Computed values

orthorhombic Sn₂SrO₃ (#54); G0W0 with the Bethe-Salpeter equation (from r2SCAN); G0W0-BSE energy of the first direct exciton 3.34 eV; calculated Eb of the optical-gap exciton 0.56 eV